With HSE06, we obtain for a chemically disordered alloy of LaV0.75As0.25O4 in P21/c a calculated bandgap of 5.2 eV. Calculations on La4MgSi3O13 in P63 (at 600 K) with r2SCAN yield a Λ_median of heat-carrying phonons of 6.7 nm, a thermal-conductivity-weighted median phonon group velocity of 2.8 km s⁻¹ and a median lifetime of heat-carrying phonons of 2.4 ps. With r2SCAN, we obtain for ThP7 in P212121 an elastic tensor component C44 of 43.6 GPa, an elastic tensor component C55 of 33.5 GPa and an elastic tensor component C66 of 41.4 GPa. With r2SCAN, we obtain for CoFe2Pd in Cmmm (+1.5% biaxial strain in the (001) plane, other dimensions held) a calculated bandgap of 0.0 eV. Calculations on a (331) slab of CoF2 (cobaltous fluoride) in Fm-3m (top layer a half layer of F, then a half layer of Co, a half layer of F and F) with r2SCAN+U yield a calculated forbidden gap width at the crystal surface of 4.16 eV. With r2SCAN, we obtain for hexagonal digallium trisulfide (remark: signs depend on the cell's orientation) a second-order non-linear optical coefficient d33 of -19.4 pm/V and a second-order non-linear optical coefficient d31 of 6.77 pm/V. Calculations on C4Mg3O12Sr in R32 with r2SCAN yield a phonon frequency ω of the mode with the highest Raman intensity of 1127 1/cm, a percentage contribution of the strongest mode to the total integrated Raman intensity of 40, an absolute Raman efficiency of the dominant peak of 35 ×10⁻⁹ per cm per sr, a Raman scattering efficiency integrated over the whole spectrum of 86 ×10⁻⁹ per cm per sr and a ⟨ε_∞⟩ of 2.63. With r2SCAN, we obtain for MnPd8Te2 in C2/m an elastic tensor component C44 of 53.9 GPa, an elastic tensor component C55 of 23.5 GPa, an elastic tensor component C66 of 38.4 GPa, an elastic tensor component C15 of -2.0 GPa, an elastic tensor component C25 of 3.1 GPa and an elastic tensor component C35 of 16.7 GPa. With r2SCAN, we obtain for CoGaHfIr in F-43m a DOS at E_F of 0.28 per eV per atom. Calculations on N on Ga's site in InGa3N4 in Cm (site 2a at 0.5 0 0.5) with r2SCAN with HSE06 band edges (remark: further charges may be stable) yield a ZPL (e⁻ capture at q = +2) of 1.42 eV, a lattice relaxation energy for electron capture by the +2 charge state of 0.38 eV, an average phonon energy ⟨ħω⟩ for electron trapping at a defect of charge +2 of 70 meV, a lower limit on the Huang–Rhys factor for electron capture by a center of charge +2 of 5.4, a configuration-coordinate crossing-point barrier for electron capture by the +2 charge state of 0.71 eV and a PL peak position for radiative electron capture by the +2 charge state of 1.04 eV. Calculations on OPSbSr4 in I4mm with r2SCAN and r2SCAN+rVV10 yield a largest component of the Pockels tensor of 1.70 pm/V, a maximum electro-optic figure of merit n³r of 30.3 pm/V and a largest electro-optic n³r normalised to the permittivity along the field of 2.18 pm/V. With r2SCAN + spin-orbit coupling, we obtain for Bi3AsTe6 in R3m (remark: The undoped crystal's own electrons and holes change the coefficient by 10 μV/K or more up to 10¹⁹ per cm³ at 300 K, up to 10²⁰ at 600 K and up to 10²⁰ at 900 K, and the second set's often at heavier doping and lower temperature too. Those values, of which some even have their sign reversed, hang on the gap, and on giving electrons and holes the same relaxation time. r2SCAN usually makes a gap too narrow. HSE06 gives these bands a gap of 0.07 eV) an intrinsic Seebeck coefficient at room temperature with DOS scattering of -85 uV/K, an intrinsic Seebeck coefficient at 600 K with DOS scattering of -73 uV/K and an intrinsic Seebeck coefficient at 900 K with DOS scattering of -74 uV/K. With r2SCAN+rVV10, we obtain for AsOPuSn in R-3m a volume of 22 Å³/atom. With r2SCAN, we obtain for LaCo2Al10 in Cmcm a mean La Bader volume of 20.9 Å3, a mean Co Bader volume of 23.7 Å3 and a mean Al Bader volume of 13.6 Å3. Calculations on AuCuHfTi in P4mm with r2SCAN yield a mean Hf Bader volume of 18.0 Å3, a mean Ti Bader volume of 11.9 Å3, a mean Cu Bader volume of 15.0 Å3 and a mean Au Bader volume of 21.9 Å3. Calculations on Ca3Cu2Ni2P4 in P-3m1 with HSE06 yield a calculated bandgap of 0.0 eV. Calculations on AsSbSnZn in R3m with r2SCAN and r2SCAN+rVV10 yield an ε_s of 18. Calculations on F8MgPd2 in C2/m with r2SCAN yield an average spin moment per Pd atom including induced moments of 1 μB. With PBEsol, we obtain for InNaSc2Se4 in P2/m an E_form of -1.4 eV atom⁻¹. With r2SCAN, we obtain for Ca2In7Mg12 in P-3 a mean Ca Bader volume of 16.0 Å3, a mean Mg Bader volume of 9.1 Å3 and a mean In Bader volume of 51.7 Å3. Calculations on Cs2PtCl2Br2 in Pmm2 with PBEsol yield an E_form of -1.4 eV atom⁻¹. Calculations on holes in LuAlO3 in Imma with r2SCAN + spin-orbit coupling yield a thermoelectric power (TEP) at room temperature with doping of 1e+18 per cubic centimetre of 688 uV/K, a thermoelectric power (TEP) at room temperature with doping of 1e+19 per cubic centimetre of 490 uV/K, a thermoelectric power (TEP) at room temperature with doping of 1e+20 per cubic centimetre of 294 uV/K and a thermoelectric power (TEP) at room temperature with doping of 1e+21 per cubic centimetre of 110 uV/K. Calculations on Hf5NbZn4 in P4/mmm with r2SCAN yield an average QTAIM charge of Hf of 0.98 e, an average QTAIM charge of Nb of -0.63 e and an average QTAIM charge of Zn of -1.07 e. With r2SCAN+rVV10, we obtain for GeSe2Sr in C2/c an energy separation ΔE to the next valence band of 0.28 eV.